Computed values

Within r2SCAN, substitutional Li on the Zn site (site 3 of 6) in Mg₂Zn₆S₅Se₃ (P3m1) (sublattice concentration 1/18) is found to have a substitution energy of 0.4 eV.